Within DFT-r2SCAN, La3Re2O9 [P-1] is found to have a unit cell volume of 389.8 Å³ and a number of atoms in the cell of 28.
Within PET-OMat-S (machine-learned potential), intermetallic Mn₂Co₃PtNi₂ [No. 65] is found to have a cell volume of 190.2 Å³ and a number of atoms in the cell of 16.
Y2In [P63/mmc] was studied in DFT-r2SCAN, where its unit-cell volume (Z = 2) equals 170.6 Å³.
Within PBEsol+D3, NaRbS (sodium rubidium sulfide) [No. 131] is found to have a volume of the unit cell of 183.6 Å³, a number of atoms in the cell of 6 and a volume per atom of 30.59 Å³.